Computed values

crystal, space group, case, functional, remark, result
TiW, #227, -, r2SCAN meta-GGA, -, magnetic moment 0.42 μ_B/atom
BaAg₂GeSe₃S, #1, -, HSE06+SOC, -, undoped Seebeck coefficient at 600 K -58 μV/K; undoped Seebeck coefficient at 900 K -42 μV/K
AlB2-type CrB₂, -, "(10-11) surface plane, film 7.7 angstroms in thickness", PET-OMat-S (machine-learned potential), -, specific surface energy 1.40 J/m^2
Li₃V₂O₄F₂, #11, -, r²SCAN+U, -, ΔE_hull 79 meV per atom; calculated density 3.28 g/cm³
Li₈AmO₆, #148, -, r2SCAN meta-GGA, -, opposite-spin valence band edge below the VBM 1.93 eV; opposite-spin conduction band edge above the CBM 1.81 eV
LaAu2Si2, I4/mmm, -, r2SCAN meta-GGA, -, temperature coefficient of resistivity at 300 K 0.36 % per K; 77 K resistivity 3.2 μΩ-cm; electrical resistivity ρ at 300 K of a 8 nm wire oriented along the most favourable of the three axes 34 μΩ-cm; current-weighted MFP at 300 K 10 nm; Drude relaxation time at 300 K 12 fs; electronic thermal conductivity LσT at 300 K (Wiedemann–Franz) 42 W/(m·K)
EuZnGa2, Cmcm, -, mBEEF, -, electronic DOS in a window of about ±0.2 eV centered on the Fermi energy 0.468 states/eV per atom; near-EF spin polarization 44.53 %; maximum atom-resolved spin moment 6.710 μB
Sc₂NiGa₃, #8, -, r2SCAN meta-GGA, -, B0 102 GPa
Zr₂Ni₅Rh, #55, -, r2SCAN meta-GGA, -, formation energy per atom -0.49 eV atom⁻¹
HgCd3STe3, R3m, -, DFT (PBEsol), without LO-TO splitting, highest-frequency Γ mode without LO–TO splitting 261 cm⁻¹
C3H4CdIN3S, P21/c, -, r²SCAN+rVV10, -, shear modulus G 5.7 GPa; Young modulus 14.7 GPa; Poisson's ratio ν 0.30; calculated density 2.98 g/cm³; bulk modulus 11.7 GPa; A^U 1.6
LiO₃, #44, -, r2SCAN meta-GGA, -, B0 44 GPa
CrO(PO₄), #62, -, r²SCAN+rVV10, -, largest local moment 0.79 μB; saturation magnetization 0.00 T; energy of the lowest non-ferromagnetic order relative to the ferromagnetic state -8 meV per magnetic atom
cubic perovskite BaRuO₃, -, T/K = 600, r2SCAN meta-GGA, -, frequency at which the normalised accumulated lattice thermal conductivity reaches 50% 91 cm⁻¹; frequency at which the normalised accumulated lattice thermal conductivity reaches 90% 283 cm⁻¹
Zr2Al4C5, R-3m, -, r2SCAN meta-GGA, -, "plasma frequency along the a axis 2.7 eV; ħω_p,c 1.1 eV"
CaRhIn, #62, -, r2SCAN meta-GGA, -, calcium 3d density of states at the Fermi energy per eV per calcium atom 0.26; rhodium 4d density of states at the Fermi energy per eV per rhodium atom 0.49; indium 5s density of states at the Fermi energy per eV per indium atom 0.065; indium 5p density of states at the Fermi energy per eV per indium atom 0.54
Nb₂Pd₃Pt₄, #12, -, r2SCAN meta-GGA, -, plasma frequency 3.42 eV; Fermi-surface rms average of vF 3.69 ×10⁵ m/s; ρλ 16.4 ×10⁻¹⁶ Ω m²; lowest free-carrier plasma energy 2.83 eV; maximum Drude plasma frequency 3.70 eV; ρλ along the most favorable axis 13.6 ×10⁻¹⁶ Ω m²
chalcostibite CuSbS₂, -, Co(Cu) defect, r²SCAN+rVV10 with HSE06 band edges, -, FWHM at 300 K of the luminescence from hole capture by a centre of charge 0 0.25 eV
ordered Mg₀.₅Cd₀.₅Se, #115, -, "HSEsol, of the electrons alone, at long wavelengths", -, refractive index anisotropy (Δn) 0.013; index of refraction 2.266
Rh5Zn4In, P4/mmm, -, r2SCAN meta-GGA, -, theoretical bandgap 0.00 eV
ordered SrIn₀.₅Al₀.₅, #123, -, r2SCAN meta-GGA, -, 450 nm reflectance 67 %; 550 nm reflectance 57 %; 633 nm reflectance 59 %; 650 nm reflectance 60 %
AgAlO2, Pna21, "Ru substituting for Ag, 1 in 8", SevenNet-0 (machine-learned potential), -, substitution energy E_sub 2.23 eV
Zr5AgSn3, P63/mcm, -, r2SCAN meta-GGA, -, Im ε_inter at ħω = 0.5 eV 51; Im ε_inter at ħω = 0.75 eV 30; Im ε_inter at ħω = 1 eV 26; Im ε_inter at ħω = 1.25 eV 26; Im ε_inter at ħω = 1.5 eV 22; Im ε_inter at ħω = 2 eV 18
Sr₂BiMnS₅, #36, -, r2SCAN meta-GGA, -, B0 47 GPa